DFT results

1. Mg14CdMnO16 (P4/mmm): derived from harmonic phonons (r2SCAN+U, with PBEsol+U's Born charges) harmonic heat capacity per volume at 298 K by r2SCAN+U 3.25 MJ/(m³·K)